| Formula | Symmetry | Case | Functional | Remark | Thermoelectric power (TEP) at 300 K with doping of 1e+18 per cubic centimetre [μV/K] | Thermoelectric power (TEP) at 300 K with doping of 1e+19 per cubic centimetre [μV/K] | Thermoelectric power (TEP) at 300 K with doping of 1e+20 per cubic centimetre [μV/K] | Thermoelectric power (TEP) at 300 K with doping of 1e+21 per cubic centimetre [μV/K] |
|---|---|---|---|---|---|---|---|---|
| K<sub>2</sub>NaTlF<sub>6</sub> | Fm-3m, no. 225 | conduction electrons | r2SCAN+SOC | - | -456 | -262 | -99 | -24 |
| BaTi<sub>2</sub>O<sub>5</sub> | C2, no. 5 | p-type conduction | r2SCAN+SOC | - | 659 | 460 | 262 | 72 |
| Cd4ZnSe5 | R3m | holes | r2SCAN+SOC | The undoped crystal's own electrons and holes change the coefficient by 10 μV/K or more up to 10¹⁸ per cm³ at 900 K, and the second set's often at heavier doping and lower temperature too. Those values hang on the gap, and on giving electrons and holes the same relaxation time. r2SCAN usually makes a gap too narrow. HSE06 gives these bands a gap of 1.45 eV | 450 | 263 | 120 | 46 |
| PbZrO<sub>3</sub> | P4mm, no. 99 | p-type conduction | HSE06+SOC | - | 499 | 302 | 125 | 33 |
| Pd<sub>2</sub>Sb | Cmc2<sub>1</sub>, no. 36 | conduction electrons | HSE06+SOC | - | -4 | -4 | -4 | 0 |